We ran r2SCAN+D4 on C18H14O2Se2 (space group P-1) and found that its volume of the unit cell is 386.3 Å³ and its number of atoms in the cell is 36. We ran rev-vdW-DF2 on KHF (space group C2/m) and found that its volume of the unit cell (Z = 4) is 217.5 Å³ and its volume per atom is 18.13 Å³. When B2 RhAl is calculated with GGA-PBEsol, the volume of the unit cell (2 atoms) is 26.26 Å³. When Ni5Zn3 (space group Cmmm) is calculated with r²SCAN, the volume of the unit cell is 180.5 Å³ and the number of atoms in the cell is 16. We ran PET-OMAD-S (machine-learned potential) on Li2Ga5 (space group P4/mbm) and found that its volume of the unit cell is 225.1 Å³ and its number of formula units Z is 2. We ran HSEsol on Sr3AsN (space group Pnma) and found that its volume of the unit cell is 510.2 Å³ and its number of atoms in the cell is 20. We ran DFT-LDA on MoSeTe (space group P-3m1) and found that its volume of the unit cell (6 atoms) is 129.2 Å³. When Nb6MoPt (space group Pm-3) is calculated with SG4, the volume of the unit cell (Z = 1) is 136.5 Å³ and the volume per atom is 17.06 Å³. We ran AM05 on wurtzite ZnTe (space group P63mc) and found that its volume of the unit cell (4 atoms) is 116.4 Å³. When Cu3Si2O7 (space group P-3m1) is calculated with r2SCAN+D4, the volume of the unit cell is 166.0 Å³ and the number of formula units Z is 1. We ran EAM (force field) on Co2Pt2Fe (space group Imm2) and found that its volume of the unit cell (Z = 2) is 125.6 Å³. We ran N12 on Zr3TiO (space group Pm-3m) and found that its volume of the unit cell (5 atoms) is 87.24 Å³. We ran r²SCAN on CdZnTeSe (space group R3m) and found that its volume of the unit cell (hexagonal axes) is 344.4 Å³ and its number of formula units Z is 3. We ran MS0 on Al3NiPt (space group P3m1) and found that its volume of the unit cell (Z = 1) is 73.53 Å³. We ran r²SCAN on Ti5TaO10 (space group Amm2) and found that its volume of the unit cell (32 atoms) is 374.6 Å³ and its volume per atom is 11.71 Å³. When ScRhNiLi (space group F-43m) is calculated with GGA-PBEsol, the volume of the unit cell is 218.8 Å³ and the number of atoms in the cell is 16. We ran r²SCAN on CaSr3 (space group Pm-3m) and found that its volume of the unit cell (4 atoms) is 212.5 Å³ and its volume per atom is 53.13 Å³. We ran MACE-MPA-0 (machine-learned potential) on Hf4InC3 (space group P63/mmc) and found that its volume of the unit cell (Z = 2) is 242.3 Å³ and its volume per atom is 15.14 Å³. When Mo2Ni (space group I4/mcm) is calculated with r²SCAN, the volume of the unit cell (12 atoms) is 167.7 Å³. When Fe3Ge2 (space group R-3m) is calculated with r²SCAN, the volume of the unit cell (hexagonal axes) is 414.0 Å³ and the number of atoms in the cell is 30. We ran r²SCAN on LuAl3O6 (space group Iba2) and found that its volume of the unit cell (Z = 16) is 1666 Å³. We ran OFR2 on ZrMoN (space group P4/nmm) and found that its volume of the unit cell (Z = 2) is 79.92 Å³. We ran r2SCAN+U+rVV10 on Li2MoCl6 (space group R-3) and found that its volume of the unit cell (hexagonal axes) is 577.5 Å³ and its number of formula units Z is 3. We ran r²SCAN on La3Y2Au3 (space group Immm) and found that its volume of the unit cell is 453.3 Å³ and its number of formula units Z is 2.